formula & method & remark & inverse interface capacitance 1/Ci (ions relaxed) [m²/F] & static EOT adder with relaxed ions [angstrom] \\
\hline
Pt(111) with a trigonal GeO₂(10-10) overlayer & r2SCAN+rVV10 & an idealized interface; this method failed its lab check & -1.1 & -0.4 \\
Pbca HfO2(011) on Fm-3m Pt(111) & r2SCAN+rVV10 & an idealized interface; this method failed its lab check & -1.7 & -0.6 \\
Ni(110) with a LaOF(100) overlayer & r2SCAN+rVV10 & an idealized interface; this method failed its lab check & 0.6 & 0.2 \\
Ni(110) with a Ta₂O₅(111) overlayer & r2SCAN+rVV10 & an idealized interface; this method failed its lab check & -0.9 & -0.3 \\
WSi₂(001) with a monoclinic HfO₂(11-1) overlayer & r2SCAN+rVV10 & an idealized interface; this method failed its lab check & -0.2 & -0.1 \\
Cu(100) with a tetragonal ZrO₂(001) overlayer & r2SCAN+rVV10 & an idealized interface; this method failed its lab check & 1.2 & 0.4 \\
Ag(110) with a LaScO₃(001) overlayer & r2SCAN+rVV10 & an idealized interface; this method failed its lab check & 0.8 & 0.3 \\